NaMg6NiO8 [I4/mmm] by r²SCAN+U -> conventional cell volume 300.2 Å³, number of formula units Z 2
CaCr2P2 [I4/mmm, No. 139] by r2SCAN meta-GGA -> unit-cell volume 173.1 Å³, number of atoms in the cell 10
WS3 [P6/mmm] by DFT (PBE) -> conventional cell volume 335.8 Å³, number of atoms in the cell 12
Ba2MgMoN4 [I-4, No. 82] by r2SCAN meta-GGA -> volume of the unit cell 278.6 Å³, number of formula units Z 2
Na2Be4(B2O5)(BO3)2 [P1, No. 1] by revTPSS -> volume of the conventional unit cell 1641 Å³, number of formula units Z 8
AgCr2BiF8 [I422] by r²SCAN+rVV10 -> unit-cell volume 330.0 Å³, number of atoms in the cell 24
Al2NP [Pmn21, No. 31] by r2SCAN meta-GGA -> conventional cell volume 117.3 Å³, number of atoms in the cell 8, volume per atom 14.66 Å³
ordered Hg0.5Cd0.5P2 [F222, No. 22] by r²SCAN+rVV10 -> unit cell volume (24 atoms) 529.7 Å³
ordered Hf1.5Zr1.5CN [Pm, No. 6] by PET-OMAD-S (machine-learned potential) -> volume of the unit cell (10 atoms) 143.9 Å³, volume per atom 14.39 Å³
Ga3P2As [P3m1, No. 156] by PET-MAD-S 1.6 (machine-learned potential) -> volume of the conventional unit cell 126.3 Å³, number of formula units Z 1
zinc silicon nitride [R3m, No. 160] by PET-OMat-S+D3(BJ) (machine-learned potential) -> unit cell volume (hexagonal axes) 125.9 Å³, number of atoms in the cell 12, volume per atom 10.49 Å³
Cu2I4BrCl [Pm, No. 6] by r2SCAN meta-GGA -> cell volume 253.6 Å³, number of formula units Z 1
ordered In0.8Al0.2Sb0.6P0.4 [Cm, No. 8] by r²SCAN+D3(BJ) -> unit cell volume 589.1 Å³, number of atoms in the cell 20
Ti4Au2C3 [P-3m1, No. 164] by r2SCAN meta-GGA -> volume of the unit cell (9 atoms) 114.3 Å³
Zr7Co2Pt2 [Imm2, No. 44] by r2SCAN meta-GGA -> unit cell volume (22 atoms) 432.5 Å³
brannerite-type zinc metavanadate by r2SCAN meta-GGA -> volume of the unit cell (18 atoms) 200.3 Å³
Ni2SSe2 [R-3m, No. 166] by DFT-LDA -> volume of the conventional unit cell (hexagonal axes) 228.9 Å³, number of atoms in the cell 15
C16H11ClO [P1, No. 1] by HSE06+D3 -> unit cell volume 298.5 Å³, number of formula units Z 1, volume per atom 10.29 Å³
scheelite-type lanthanum arsenate by SevenNet-l3i5 (machine-learned potential) -> unit cell volume (24 atoms) 328.4 Å³
CaZrCu4Al2 [P-6m2, No. 187] by r2SCAN meta-GGA -> cell volume V 133.2 Å³, number of atoms in the cell 8
KSnAs [P63mc, No. 186] by r2SCAN meta-GGA -> unit-cell volume (Z = 2) 190.0 Å³
BSCCO-2212 (Bi2212) [Ccc2, No. 37] by r²SCAN+U+rVV10 -> conventional cell volume 904.2 Å³, number of atoms in the cell 60
Al4NP2Bi [P-4m2, No. 115] by PET-MAD-S 1.6 (machine-learned potential) -> conventional cell volume 157.4 Å³, number of formula units Z 1
rutile titania by SevenNet-0 (machine-learned potential) -> volume of the unit cell 64.21 Å³, number of atoms in the cell 6, volume per atom 10.70 Å³